Simulation summary

SrMg$_4$Ir$_2$ in P4$_2$/mnm by r2SCAN meta-GGA → reflection dip wavelength λ$_{dip}$ 450 nm, reflectance at the local minimum of the reflection spectrum 55 %
Y$_2$NiPtSi$_4$ in Amm2 by r2SCAN meta-GGA → modulus of rigidity 61.6 GPa, Young modulus 160 GPa, ν 0.30, crystal density 6.61 g/cm³, incompressibility K 131 GPa, universal anisotropy 0.38
LaZnB$_5$O$_{10}$(10-1) surface in P2$_1$/c, terminated by O over B (out of BO$_2$), 2 O (out of BO$_2$) and O by r2SCAN meta-GGA → surface formation energy 0.84 J m-2
K$_3$Sm$_2$TbSe$_6$ in C2/m by r²SCAN+rVV10 shifted to the HSE06 gap → refractive index n (λ → ∞) 2.29, high-frequency dielectric constant 5.25, refractive index at 589 nm 2.44, double refraction at long wavelengths 0.134, birefringence Δn at 589 nm 0.186, constringence 10
C$_{14}$H$_{12}$N$_2$O$_5$ in P-1 by r²SCAN+rVV10 → electron DOS mass m$_{de}$ 11 m_e, effective conduction band density of states (300 K) 9.7e+20 per cm³, energy difference between the first and second conduction bands 0.02 eV, effective hole mass 14 m_e, density of states effective mass of holes 7.4 m_e, hole effective density of states (Nv) at 300 K 5e+20 per cm³
B32 LiIn by r2SCAN meta-GGA → optical reflectivity R at 450 nm 67 %, optical reflectivity R at 550 nm 61 %, optical reflectivity R at 633 nm 57 %, optical reflectivity R at 650 nm 56 %
BaSnS$_2$ in Pnma by HSE06 hybrid DFT → calculated direct band gap 1.95 eV, calculated band-gap energy (incl. SOC) 1.90 eV, calculated SOC-corrected minimum direct gap 1.94 eV [measured: BaSnS2 (monoclinic, P21/c): band gap 2.4 eV]
Cs$_2$Pt in P-3m1 by HSE06+D3 → magnetic moment 0.00 Bohr magnetons per atom
Y$_4$GeP$_3$ in Pm-3m by r2SCAN meta-GGA → Y 4d contribution to N(E$_F$) in states per eV per Y atom 0.20, Ge 4s contribution to N(E$_F$) in states per eV per Ge atom 0.006, Ge 4p contribution to N(E$_F$) in states per eV per Ge atom 0.87, P 3p contribution to N(E$_F$) in states per eV per P atom 0.15
BaSrO$_4$ in Pmmm by DFT-LDA (remark: doubtful: it includes the strain energy of another functional's geometry) → ΔH$_{mix}$ relative to SrO$_2$ (Immm) and BaO$_2$ (Immm) 35.41 meV/atom
dry ice (CO$_2$), at p = 6 GPa by G0W0+BSE → binding energy of the lowest zero-momentum exciton 4.116 eV, refractive index at 589 nm including excitonic effects 1.555 [measured: CO2 (solid, Pa-3) at ambient pressure: refractive index 1.41 (at 589 nm)]
LuCu$_6$O$_8$ in Fm-3m by r2SCAN meta-GGA → modulus of rigidity 44.8 GPa, Young modulus 122 GPa, ν 0.36, crystal density 5.86 g/cm³, incompressibility K 147 GPa, universal anisotropy 0.06
Au$_8$Ga$_2$Sn in C2/m by r2SCAN meta-GGA → Au 5d contribution to N(E$_F$) in states per eV per Au atom 0.11, Ga 4s contribution to N(E$_F$) in states per eV per Ga atom 0.14, Ga 4p contribution to N(E$_F$) in states per eV per Ga atom 0.43, Sn 5s contribution to N(E$_F$) in states per eV per Sn atom 0.16, Sn 5p contribution to N(E$_F$) in states per eV per Sn atom 0.46
FeGeO$_3$ in C2/c by r²SCAN+U → C$_{44}$ 45.4 GPa, C$_{55}$ 44.7 GPa, C$_{66}$ 31.9 GPa, C$_{15}$ 31.4 GPa, C$_{25}$ 10.9 GPa, C$_{35}$ 5.3 GPa
MgHgS$_2$ in I-42d by r2SCAN meta-GGA → maximum phonon frequency 391 cm^-1, maximum longitudinal phonon frequency at the Gamma point 391 cm^-1, mean phonon frequency 197 cm^-1, Debye temperature from the first moment of the phonon density of states 378 K, widest phononic band gap 26 cm^-1, ZPE 36.7 meV/atom
Sr6PuO8 in Fm-3m by r2SCAN meta-GGA → shortest Pu–O bond length 2.24 Å, shortest Sr–O bond length 2.56 Å
HfZrSnSe6 in P3m1, at 0.5 GPa by GGA-PBEsol → lattice parameter a 4.696 Å, lattice constant c 11.39 Å, crystal density 6.583 g/cm³, mean nearest-neighbour (NN) spacing 2.721 Å, min. Zr–1NN distance 2.613 Å, maximum first-shell bond length around zirconium 2.882 Å
MgS (100)/GaP (110) heterojunction by r²SCAN+rVV10 with HSE06 band edges → valence band offset of MgS with respect to GaP -1.45 eV, conduction band offset of MgS with respect to GaP 0.175 eV
LiTaOsSi in F-43m by HSE06 hybrid DFT → calculated electronic band gap 1.05 eV
wittichenite (BiCu$_3$S$_3$) by r²SCAN+rVV10, corrected for spin-orbit coupling → calculated electronic band gap 0.57 eV [measured: band gap 1.2 eV (indirect, approximate, optical absorption)]
LaAu3Al7 in R-3c by r2SCAN meta-GGA → real part of the dielectric function at 633 nm 2.2, ε″(633 nm) 32
R-3c CaCO3(10-14) on Ibam SiS2(010) by r²SCAN+rVV10 with HSE06 band edges → valence band offset of CaCO$_3$ with respect to SiS$_2$ -0.42 eV, conduction band offset of CaCO$_3$ with respect to SiS$_2$ 2.84 eV
Ba$_2$Cu$_7$(AsO$_4$)$_6$ in P-1 by r2SCAN meta-GGA → C$_{11}$ 141 GPa, C$_{12}$ 53.4 GPa, C$_{13}$ 52.5 GPa, C$_{22}$ 107 GPa, C$_{23}$ 64.5 GPa, C$_{33}$ 167 GPa
BaCoNiSb$_2$ in I-4m2 by SevenNet-0 (machine-learned potential) → lowest optical phonon frequency at Γ (imaginary shown as negative) -38.28 cm^-1
CaCd$_2$P$_2$ in P-3m1, p-type carriers by r²SCAN + spin-orbit coupling → thermoelectric power (TEP) at 300 K with doping of 1e+18 per cubic centimetre 498 μV K⁻¹, thermoelectric power (TEP) at 300 K with doping of 1e+19 per cubic centimetre 308 μV K⁻¹, thermoelectric power (TEP) at 300 K with doping of 1e+20 per cubic centimetre 150 μV K⁻¹, thermoelectric power (TEP) at 300 K with doping of 1e+21 per cubic centimetre 37 μV K⁻¹
Ta$_2$Te$_2$Se, isolated sheet by GGA-PBEsol → WF 4.79 eV
Ag2GeSiTe4 in Fmm2 by r²SCAN + spin-orbit coupling → spin-splitting energy ΔE (VB) 13 meV, k-linear spin-splitting coefficient of the valence band 0.55 eV Å, spin splitting Δ$_{CB}$ 11 meV, conduction-band spin-splitting constant α 0.42 eV Å
La2Pd4P3 in I-4m2 by MACE-MPA-0 (machine-learned potential) → polycrystalline shear modulus in the Voigt-Reuss-Hill approximation 36.71 GPa, Young's modulus (Voigt–Reuss–Hill average) 99.11 GPa, second-order elastic constant C$_{11}$ 164.3 GPa, second-order elastic constant C$_{12}$ 81.19 GPa, second-order elastic constant C$_{13}$ 79.76 GPa, second-order elastic constant C$_{33}$ 181.2 GPa
InAlO$_3$ in R3m, under biaxial strain of -2.4% in the (11-20) plane by DFT-LDA → calculated electronic band gap 2.25 eV
spinel Lu$_2$MgS$_4$ by r2SCAN meta-GGA → maximum phonon frequency 374 cm^-1, maximum longitudinal phonon frequency at the Gamma point 369 cm^-1, mean phonon frequency 202 cm^-1, Debye temperature from the first moment of the phonon density of states 388 K, widest phononic band gap 34 cm^-1, ZPE 37.6 meV/atom
NASICON-type RbZr$_2$(PO$_4$)$_3$, at 300 kelvin by r2SCAN meta-GGA → heat capacity at constant volume (C$_v$) 1.86 MJ/(m³ K)
NbRu$_5$Si$_4$ in P4/mmm by optB88-vdW → atomic volume 13.4 A^3/atom